Sr3AcMn2O8 (Amm2), T/K = 600
functional: r²SCAN+U
remark: metallic, and in good metals electrons carry most of the heat; the lattice part leaves out scattering by electrons, so may be too high
lattice thermal conductivity: 2.5 W/mK
κL (isotopically pure): 2.5 W/mK
lattice thermal conductivity of a polycrystal with 100 nm grains: 2.1 W/mK
lattice heat diffusivity: 0.84 mm²/s
CV/V: 2.92 MJ/(m³ K)
heat-capacity-weighted mean anharmonic linewidth relative to frequency (%): 5.8

nickel stannate (NiSnO3) (R3c), T/K = 600
functional: r²SCAN+U
lattice thermal conductivity: 8.7 W/mK
κL (isotopically pure): 8.8 W/mK
lattice thermal conductivity of a polycrystal with 100 nm grains: 5.4 W/mK
lattice heat diffusivity: 2.5 mm²/s
CV/V: 3.49 MJ/(m³ K)
heat-capacity-weighted mean anharmonic linewidth relative to frequency (%): 2.7

calcite-type gallium borate (R-3c), T/K = 300
functional: r2SCAN
κph ∥ a: 17 W/mK
b-direction phonon thermal conductivity kph: 17 W/mK
lattice part of the thermal conductivity along c: 18 W/mK

Mn2HfSe6 (C2/m), T/K = 300
functional: r²SCAN+rVV10
lattice thermal conductivity: 6.8 W/mK
κL (isotopically pure): 6.9 W/mK
lattice thermal conductivity of a polycrystal with 100 nm grains: 4.0 W/mK
lattice heat diffusivity: 3.9 mm²/s
CV/V: 1.74 MJ/(m³ K)
heat-capacity-weighted mean anharmonic linewidth relative to frequency (%): 0.99

cobalt(II) iodate (Co(IO3)2) (P21), T/K = 300
functional: r2SCAN
lattice thermal conductivity: 2.2 W/mK
κL (isotopically pure): 2.2 W/mK
lattice thermal conductivity of a polycrystal with 100 nm grains: 1.7 W/mK
lattice heat diffusivity: 0.98 mm²/s
CV/V: 2.21 MJ/(m³ K)
heat-capacity-weighted mean anharmonic linewidth relative to frequency (%): 2.7

Sr3FeRhO6 (R-3c), at 600 K
functional: r²SCAN+U
lattice thermal conductivity: 3.0 W/mK
κL (isotopically pure): 3.0 W/mK
lattice thermal conductivity of a polycrystal with 100 nm grains: 2.6 W/mK
lattice heat diffusivity: 1.0 mm²/s
CV/V: 2.96 MJ/(m³ K)
heat-capacity-weighted mean anharmonic linewidth relative to frequency (%): 4.8

Sc2Ti2O7 (C2/m), T/K = 300
functional: r2SCAN
lattice thermal conductivity: 6.9 W/mK
κL (isotopically pure): 6.9 W/mK
lattice thermal conductivity of a polycrystal with 100 nm grains: 4.7 W/mK
lattice heat diffusivity: 2.9 mm²/s
CV/V: 2.35 MJ/(m³ K)
heat-capacity-weighted mean anharmonic linewidth relative to frequency (%): 2.9

Sr2FeF6 (P21/c), at 300 K
functional: r²SCAN+U
lattice thermal conductivity: 1.6 W/mK
κL (isotopically pure): 1.6 W/mK
lattice thermal conductivity of a polycrystal with 100 nm grains: 1.4 W/mK
lattice heat diffusivity: 0.65 mm²/s
CV/V: 2.46 MJ/(m³ K)
heat-capacity-weighted mean anharmonic linewidth relative to frequency (%): 5.0